Simulation summary

| formula | space group | method | remark | result | experiment |
|---|---|---|---|---|---|
| Li2BaSnS4 | I-42m | r²SCAN+rVV10 | - | hole mass in the heaviest direction 1.74 mₑ; holes' distance to the next band at their edge 0.47 eV; electrons' least distance to the next band, among the states near their edge 1.56 eV; holes' least distance to the next band, among the states near their edge 0.34 eV | - |
| Bi₃O₂SI₃ | #99 | r²SCAN+rVV10 | or more | hole mass in the heaviest direction 50 mₑ | - |
| Ti₂ThO₆ | #12 | r²SCAN+rVV10 | - | hole mass in the heaviest direction 3.77 mₑ; holes' distance to the next band at their edge 0.48 eV; electrons' least distance to the next band, among the states near their edge 0.27 eV; holes' least distance to the next band, among the states near their edge 0.18 eV | - |
| AgBr | Cmcm | r²SCAN+rVV10 | - | hole mass in the heaviest direction 4.86 mₑ; holes' distance to the next band at their edge 0.06 eV; electrons' least distance to the next band, among the states near their edge 1.96 eV; holes' least distance to the next band, among the states near their edge 0.00 eV | AgBr (Fm-3m): hole mass 0.79 m_e (single crystal, polaron mass; one of two values from band anisotropy, cyclotron resonance) |
| AsSeI | #14 | r²SCAN+rVV10 | - | hole mass in the heaviest direction 8.11 mₑ; holes' distance to the next band at their edge 0.69 eV; electrons' least distance to the next band, among the states near their edge 0.00 eV; holes' least distance to the next band, among the states near their edge 0.15 eV | - |
| YP₁₂I₃ | #2 | r²SCAN+rVV10 | or more | hole mass in the heaviest direction 50 mₑ | - |
| double perovskite WCdSr₂O₆ | #14 | r2SCAN | - | hole mass in the heaviest direction 3.47 mₑ; holes' distance to the next band at their edge 0.04 eV; electrons' least distance to the next band, among the states near their edge 0.04 eV; holes' least distance to the next band, among the states near their edge 0.00 eV; distance from the electrons' edge to the other spin's 0.00 eV; distance from the holes' edge to the other spin's 0.00 eV | - |
| InSbBr6 | C2 | r2SCAN | - | hole mass in the heaviest direction 3.22 mₑ; holes' distance to the next band at their edge 0.95 eV; electrons' least distance to the next band, among the states near their edge 0.72 eV; holes' least distance to the next band, among the states near their edge 0.80 eV; distance from the electrons' edge to the other spin's 0.00 eV; distance from the holes' edge to the other spin's 0.00 eV | - |